{"compound": "monoclinic Ag2Co3F8", "space_group": "C2/m", "method": "r²SCAN+U", "average QTAIM atomic volume of Ag [Å^3]": 19.9, "average QTAIM atomic volume of Co [Å^3]": 9.2, "average QTAIM atomic volume of F [Å^3]": 14.0}
{"compound": "orthorhombic Mg7Ag2Zn2", "space_group": "Imm2", "method": "r2SCAN", "average QTAIM atomic volume of Mg [Å^3]": 8.4, "average QTAIM atomic volume of Ag [Å^3]": 40.4, "average QTAIM atomic volume of Zn [Å^3]": 39.6}
{"compound": "tetragonal La2CuGa3Al4", "space_group": "P-4m2", "method": "r2SCAN", "average QTAIM atomic volume of La [Å^3]": 23.0, "average QTAIM atomic volume of Cu [Å^3]": 21.1, "average QTAIM atomic volume of Ga [Å^3]": 27.2, "average QTAIM atomic volume of Al [Å^3]": 12.4}
{"compound": "La6As2TeS3", "space_group": "C2/m", "method": "r²SCAN+rVV10", "average QTAIM atomic volume of La [Å^3]": 23.2, "average QTAIM atomic volume of As [Å^3]": 34.7, "average QTAIM atomic volume of Te [Å^3]": 39.2, "average QTAIM atomic volume of S [Å^3]": 29.4}
{"compound": "Hf2TiIn3", "space_group": "Cmmm", "method": "r2SCAN", "average QTAIM atomic volume of Hf [Å^3]": 18.6, "average QTAIM atomic volume of Ti [Å^3]": 14.1, "average QTAIM atomic volume of In [Å^3]": 24.2}
{"compound": "monoclinic Mg5InAl", "space_group": "C2/c", "method": "r2SCAN", "average QTAIM atomic volume of Mg [Å^3]": 10.1, "average QTAIM atomic volume of In [Å^3]": 52.3, "average QTAIM atomic volume of Al [Å^3]": 52.5}
{"compound": "NbIr6Zn5", "space_group": "Cmmm", "method": "r2SCAN", "average QTAIM atomic volume of Nb [Å^3]": 11.0, "average QTAIM atomic volume of Ir [Å^3]": 18.0, "average QTAIM atomic volume of Zn [Å^3]": 9.7}
{"compound": "tetragonal BaTiIr", "space_group": "P4/nmm", "method": "r2SCAN", "average QTAIM atomic volume of Ba [Å^3]": 38.3, "average QTAIM atomic volume of Ti [Å^3]": 11.1, "average QTAIM atomic volume of Ir [Å^3]": 40.7}